With r²SCAN, we obtain for Co1 Ni2 Ru1 Si8 (P2/m) a volume of the conventional unit cell (12 atoms) of 159.3 Å³.

With r²SCAN, we obtain for Ca1 Ir4 La1 (R-3m) a volume of the conventional unit cell (hexagonal axes, 36 atoms) of 665.3 Å³.

Calculations on ScCd3AlO6 (R3m) with MACE-MPA-0 (machine-learned potential) yield a volume of the conventional unit cell (hexagonal axes) of 454.4 Å³, a number of atoms in the cell of 33 and a volume per atom of 13.77 Å³.

Calculations on Bi1 Hf1 Zr1 (I4mm) with PBEsol yield a volume of the conventional unit cell of 135.2 Å³ and a number of atoms in the cell of 6.

With r²SCAN, we obtain for MgZn3Te4 (P-43m) a volume of the conventional unit cell of 238.8 Å³ and a number of atoms in the cell of 8.

With r²SCAN, we obtain for Cs4 I2 O1 (I4/mmm) a volume of the conventional unit cell (Z = 2) of 667.8 Å³ and a volume per atom of 47.70 Å³.

Calculations on Zn2ZrSn3O10 (Cm) with HSE06 yield a volume of the conventional unit cell (Z = 2) of 422.0 Å³.

With r²SCAN, we obtain for Li1 O4 Os1 (I-4m2) a volume of the conventional unit cell of 300.2 Å³, a number of formula units Z of 2 and a volume per atom of 25.02 Å³.

Calculations on B2 F8 Li1 Na1 (Amm2) with PET-MAD-S 1.6 (machine-learned potential) yield a volume of the conventional unit cell of 262.8 Å³, a number of atoms in the cell of 24 and a volume per atom of 10.95 Å³.

With r²SCAN, we obtain for Al1 Ba1 H3 (P21/m) a volume of the conventional unit cell (10 atoms) of 160.3 Å³.

Calculations on Hf1 O6 Pb2 Ti1 (Imm2) with PBE+U yield a volume of the conventional unit cell of 273.7 Å³, a number of formula units Z of 2 and a volume per atom of 13.69 Å³.

With r²SCANh, we obtain for sulvanite copper niobium sulfide (P-43m) a volume of the conventional unit cell of 166.2 Å³, a number of atoms in the cell of 8 and a volume per atom of 20.78 Å³.